Calculated properties

| crystal | symmetry | case | theory | result |
|---|---|---|---|---|
| AuAg | Pmma | - | HSE12 | V/N 18 Å^3/atom |
| CaZnF4(001)/Bi2Te2S(0001) | - | - | r2SCAN+rVV10 | interfacial work of separation 0.248 J m⁻²; closest atomic contact across the interface 3.22 Å; interface dipole 0.225 eV |
| B2 LaMg | - | (1 1 0) surface, outermost layer LaMg, subsurface LaMg | r2SCAN meta-GGA | work function Φ 3.1 eV |
| La2Pd5Cu2 | P4/mmm | - | r2SCAN meta-GGA | orbital-resolved DOS at E_F for La 5d (eV⁻¹ per La atom) 0.33; orbital-resolved DOS at E_F for La 4f (eV⁻¹ per La atom) 0.065; orbital-resolved DOS at E_F for Pd 4d (eV⁻¹ per Pd atom) 0.12; orbital-resolved DOS at E_F for Cu 3d (eV⁻¹ per Cu atom) 0.10 |